Calculated properties

At the r²SCAN+rVV10 level, C24H16N2 (P-1, triclinic) shows a mean Bader basin volume (C) of 10.7 Å³, a mean Bader basin volume (H) of 6.4 Å³ and a mean Bader basin volume (N) of 22.1 Å³.

According to r²SCAN+U+rVV10, Cl9InTl3V2 (C2/m, monoclinic) has a mean Bader basin volume (Tl) of 32.4 Å³, a mean Bader basin volume (In) of 29.6 Å³, a mean Bader basin volume (V) of 10.1 Å³ and a mean Bader basin volume (Cl) of 28.4 Å³.

At the r²SCAN level, BaCaPdSi3 (Fmmm) shows a mean Bader basin volume (Ba) of 25.6 Å³, a mean Bader basin volume (Ca) of 15.4 Å³, a mean Bader basin volume (Pd) of 27.5 Å³ and a mean Bader basin volume (Si) of 24.3 Å³.

According to r²SCAN+rVV10, CsHRb2Te (P4/mmm, tetragonal) has a mean Bader basin volume (Cs) of 38.3 Å³, a mean Bader basin volume (Rb) of 30.3 Å³, a mean Bader basin volume (H) of 14.8 Å³ and a mean Bader basin volume (Te) of 67.0 Å³.